Formula & System & Functional & Remark & Average lattice thermal conductivity at 300 K from the Boltzmann transport equation (PBEsol) [W/m·K] & Lattice thermal conductivity along the least conductive direction at 300 K (BTE, PBEsol) [W/m·K] & Ratio of highest to lowest directional lattice thermal conductivity at 300 K from the Boltzmann transport equation with PBEsol \\
\hline
zinc-blende thallium phosphide & temperature: 300 & Boltzmann equation in PBEsol & without scattering by electrons; metallic, and in good metals electrons carry most of the heat; the lattice part leaves out scattering by electrons, so may be too high & 21.05 & 21.05 & 1.00 \\